Calculated properties

When C substituting for N in WC-type NbN [P-6m2] (1 in 18) is calculated with DFT-PBEsol, the substitution energy is 1.93 eV. When Br substituting for Se (site 1 of 4) in Mo4Se4TeS3 [Cm] (1 in 8) is calculated with PET-OMat-S+D3(BJ) (machine-learned potential), the substitution energy is 0.50 eV. We ran PET-MAD-S 1.6 (machine-learned potential) on Mo at the Ta position (Mo_Ta) in Al₂TaTi [Pmmm] (on 1 of 8 sublattice sites) and found that its substitution energy is 0.21 eV. When P at the Si position (P_Si) (next to 1 C) in CGe₃Si₄ [R3m] (on 1 of 16 sublattice sites) is calculated with DFT (r2SCAN), the substitution energy is 0.04 eV. We ran rVV10 on Se at the Te position (Se_Te) (next to 3 Sb) in InSSbTe₂ [R3m] (on 1 of 14 sublattice sites) and found that its substitution energy is -0.18 eV. When Ge at the As position (Ge_As) (site 3 of 7) in Al₃As₇GaIn₃ [Cm] (on 1 of 21 sublattice sites) is calculated with PBE+D3(BJ) (remark: doubtful: it includes the strain energy of another functional's geometry), the substitution energy is 1.28 eV. We ran DFT-PBE on Bi at the Se position (Bi_Se) in BaMgSe₂ [R-3m] (on 1 of 14 sublattice sites) and found that its substitution energy is 3.06 eV. We ran PET-OMAD-S (machine-learned potential) on Sn at the P position (Sn_P) in BP [Imm2] (1-in-16 doping, with -1.2% equibiaxial strain parallel to (110)) and found that its substitution energy is 3.35 eV.